{"formula": "SrSe(100) (Fm-3m)/SrTiO₃(100) (Pm-3m)", "xc": "r2SCAN+rVV10 with HSE06 band edges", "valence band lineup (SrSe measured from SrTiO₃) [eV]": 2.19, "conduction band lineup (SrSe measured from SrTiO₃) [eV]": 1.79}
{"formula": "SrHCl(001) (P4/nmm)/V₂Se₉(110) (C2/c)", "xc": "r2SCAN+rVV10 with HSE06 band edges", "valence band lineup (SrHCl measured from V₂Se₉) [eV]": -0.95, "conduction band lineup (SrHCl measured from V₂Se₉) [eV]": 2.56}
{"formula": "PtF₄(110) (Fdd2)/AlAs(110) (F-43m)", "xc": "r2SCAN+rVV10 with HSE06 band edges", "valence band lineup (PtF₄ measured from AlAs) [eV]": -1.39, "conduction band lineup (PtF₄ measured from AlAs) [eV]": -0.0717}
{"formula": "Pb₂ZrTiO₆(110) (I4mm) [perovskite (100)]/InGaZnO₄(11-20) (R3m)", "xc": "r2SCAN+rVV10 with HSE06 band edges", "valence band lineup (Pb₂ZrTiO₆ measured from InGaZnO₄) [eV]": 0.79}
{"formula": "Ga₂AsP(100) (P-4m2) [zincblende (110)]/BeS(110) (F-43m)", "xc": "r2SCAN+rVV10 with HSE06 band edges", "valence band lineup (Ga₂AsP measured from BeS) [eV]": 1.90, "conduction band lineup (Ga₂AsP measured from BeS) [eV]": -0.41}
{"formula": "SiGe(110) (F-43m)/PbTi₃O₇(100) (P2₁/m)", "xc": "r2SCAN+rVV10 with HSE06 band edges", "valence band lineup (SiGe measured from PbTi₃O₇) [eV]": 2.80, "conduction band lineup (SiGe measured from PbTi₃O₇) [eV]": 0.525}
{"formula": "CdTe(110) (F-43m)/ZrMo₂O₈(001) (C2/c)", "xc": "r2SCAN+rVV10 with HSE06 band edges", "valence band lineup (CdTe measured from ZrMo₂O₈) [eV]": 3.03, "conduction band lineup (CdTe measured from ZrMo₂O₈) [eV]": -0.01}
{"formula": "Cu₂S(101) (P4₃2₁2)/Sr₂Nb₂O₇(010) (Cmc2₁)", "xc": "r2SCAN+rVV10 with HSE06 band edges", "valence band lineup (Cu₂S measured from Sr₂Nb₂O₇) [eV]": 2.47, "conduction band lineup (Cu₂S measured from Sr₂Nb₂O₇) [eV]": -0.26}
{"formula": "Ag₂SeO₄(001) (Fddd)/Mg₃Nb₆O₁₁(0001) (P-3m1)", "xc": "r2SCAN+rVV10 with HSE06 band edges", "valence band lineup (Ag₂SeO₄ measured from Mg₃Nb₆O₁₁) [eV]": -1.40, "conduction band lineup (Ag₂SeO₄ measured from Mg₃Nb₆O₁₁) [eV]": -0.548}
{"formula": "P42/mnm TiO2(100) on P63/mmc MoTe2(0001)", "xc": "r2SCAN+rVV10 with HSE06 band edges", "valence band lineup (TiO₂ measured from MoTe₂) [eV]": -2.69, "conduction band lineup (TiO₂ measured from MoTe₂) [eV]": -0.53}
{"formula": "I-4 InPS4(100) on Pnnm CaCl2(110)", "xc": "r2SCAN+rVV10 with HSE06 band edges", "valence band lineup (InPS₄ measured from CaCl₂) [eV]": 1.64, "conduction band lineup (InPS₄ measured from CaCl₂) [eV]": -1.94}
{"formula": "PbO(100) (Pbcm)/Te₂O₅(001) (P2₁)", "xc": "r2SCAN+rVV10 with HSE06 band edges", "valence band lineup (PbO measured from Te₂O₅) [eV]": 2.60, "conduction band lineup (PbO measured from Te₂O₅) [eV]": 2.16}
{"formula": "Cu₂WS₄(001) (I-42m)/Ge(100) (Fd-3m)", "xc": "r2SCAN+rVV10 with HSE06 band edges", "valence band lineup (Cu₂WS₄ measured from Ge) [eV]": -1.23, "conduction band lineup (Cu₂WS₄ measured from Ge) [eV]": 0.396}
{"formula": "AlGaAs₂(100) (P-4m2) [zincblende (110)]/Ge(110) (Fd-3m)", "xc": "r2SCAN+rVV10 with HSE06 band edges", "remark": "not checked against measurements", "valence band lineup (AlGaAs₂ measured from Ge) [eV]": -0.97, "conduction band lineup (AlGaAs₂ measured from Ge) [eV]": 0.11}
{"formula": "GeTe(100) (Fm-3m)/PrScO₃(101) (Pnma), fit 2", "xc": "r2SCAN+rVV10 with HSE06 band edges", "remark": "4f levels left out", "valence band lineup (GeTe measured from PrScO₃) [eV]": 2.83, "conduction band lineup (GeTe measured from PrScO₃) [eV]": -2.96}
{"formula": "LiF(100) (Fm-3m)/GaP(110) (F-43m), fit 2", "xc": "r2SCAN+rVV10 with HSE06 band edges", "valence band lineup (LiF measured from GaP) [eV]": -5.26, "conduction band lineup (LiF measured from GaP) [eV]": 4.38}
{"formula": "ZrO₂(100) (Pca2₁)/BiVO₄(010) (Pbcn)", "xc": "r2SCAN+rVV10 with HSE06 band edges", "valence band lineup (ZrO₂ measured from BiVO₄) [eV]": -0.384, "conduction band lineup (ZrO₂ measured from BiVO₄) [eV]": 1.57}
{"formula": "HgCdTe₂(001) (P-4m2) [zincblende (100)]/CdZnTe₂(100) (P-4m2) [zincblende (110)]", "xc": "r2SCAN+rVV10 with HSE06 band edges", "valence band lineup (HgCdTe₂ measured from CdZnTe₂) [eV]": 0.09, "conduction band lineup (HgCdTe₂ measured from CdZnTe₂) [eV]": -1.01}
{"formula": "F-43m ZnS(100) on I4/mmm Ba4Sb2O(001)", "xc": "r2SCAN+rVV10 with HSE06 band edges", "valence band lineup (ZnS measured from Ba₄Sb₂O) [eV]": -2.00, "conduction band lineup (ZnS measured from Ba₄Sb₂O) [eV]": 0.449}
{"formula": "PbS(110) (Fm-3m)/LaScO₃(001) (Pnma)", "xc": "r2SCAN+rVV10 with HSE06 band edges", "valence band lineup (PbS measured from LaScO₃) [eV]": 2.14, "conduction band lineup (PbS measured from LaScO₃) [eV]": -3.26}
{"formula": "La₂Hf₂O₇(110) (Fd-3m)/BaSrTi₂O₆(100) (I4mm) [perovskite (110)]", "xc": "r2SCAN+rVV10 with HSE06 band edges", "valence band lineup (La₂Hf₂O₇ measured from BaSrTi₂O₆) [eV]": 0.13, "conduction band lineup (La₂Hf₂O₇ measured from BaSrTi₂O₆) [eV]": 2.73}
{"formula": "Ag₂MoO₄(110) (Fd-3m)/TiO₂(110) (P4₂/mnm)", "xc": "r2SCAN+rVV10 with HSE06 band edges", "valence band lineup (Ag₂MoO₄ measured from TiO₂) [eV]": 0.486, "conduction band lineup (Ag₂MoO₄ measured from TiO₂) [eV]": 0.607}
{"formula": "F-43m AlAs(110) on Fd-3m Mg2GeO4(110)", "xc": "r2SCAN+rVV10 with HSE06 band edges", "valence band lineup (AlAs measured from Mg₂GeO₄) [eV]": 2.63, "conduction band lineup (AlAs measured from Mg₂GeO₄) [eV]": -0.64}
{"formula": "HfSe₃(001) (P2₁/m)/Si(110) (Fd-3m)", "xc": "r2SCAN+rVV10 with HSE06 band edges", "valence band lineup (HfSe₃ measured from Si) [eV]": -0.22, "conduction band lineup (HfSe₃ measured from Si) [eV]": -0.51}
{"formula": "P-4m2 InGaAs2(001) [zincblende (100)] on F-43m InAs(100), fit 4", "xc": "HSE06 hybrid DFT", "remark": "not checked against measurements", "valence band lineup (InGaAs₂ measured from InAs) [eV]": 0.06, "conduction band lineup (InGaAs₂ measured from InAs) [eV]": 0.36}
{"formula": "P-3m1 La2O3(0001) on P21/c La2SiO5(100)", "xc": "r2SCAN+rVV10 with HSE06 band edges", "valence band lineup (La₂O₃ measured from La₂SiO₅) [eV]": 0.73, "conduction band lineup (La₂O₃ measured from La₂SiO₅) [eV]": -0.23}
{"formula": "MoS₂(0001) (P6₃/mmc)/HfO₂(101) (P4₂/nmc)", "xc": "r2SCAN+rVV10 with HSE06 band edges", "valence band lineup (MoS₂ measured from HfO₂) [eV]": 2.71, "conduction band lineup (MoS₂ measured from HfO₂) [eV]": -2.15, "observed": "the interface of HfO2 with MoS2: conduction band offset 1.52 eV (HfO2's edge is the higher, monolayer MoS2)"}
{"formula": "P4/nmm NdOCl(001) on P-3m1 CaMg2Bi2(0001)", "xc": "r2SCAN+rVV10 with HSE06 band edges", "remark": "4f levels left out", "valence band lineup (NdOCl measured from CaMg₂Bi₂) [eV]": -5.23}
{"formula": "SiGe(110) (F-43m)/Ge(110) (Fd-3m), fit 2", "xc": "r2SCAN+rVV10 with dielectric-dependent hybrid r2SCAN band edges", "remark": "this method missed its lab check", "valence band lineup (SiGe measured from Ge) [eV]": -0.39, "conduction band lineup (SiGe measured from Ge) [eV]": 0.02}
{"formula": "SrZrO₃(001) (Pnma)/YScO₃(001) (Pnma)", "xc": "r2SCAN+rVV10 with HSE06 band edges", "valence band lineup (SrZrO₃ measured from YScO₃) [eV]": -0.59, "conduction band lineup (SrZrO₃ measured from YScO₃) [eV]": -1.59}
{"formula": "AlInP₂(100) (P-4m2) [zincblende (110)]/CuInS₂(101) (I-42d), fit 3", "xc": "r2SCAN+rVV10 with HSE06 band edges", "valence band lineup (AlInP₂ measured from CuInS₂) [eV]": -0.0283, "conduction band lineup (AlInP₂ measured from CuInS₂) [eV]": 0.970}
{"formula": "PbS(110) (Fm-3m)/CuInSe₂(110) (I-42d)", "xc": "r2SCAN+rVV10 with HSE06 band edges", "valence band lineup (PbS measured from CuInSe₂) [eV]": 0.205, "conduction band lineup (PbS measured from CuInSe₂) [eV]": -0.0929}